| Crystal | Symmetry | Theory | Calculated band gap [eV] |
|---|---|---|---|
| VSI | P21/m | r2SCAN+rVV10 | 0.1 |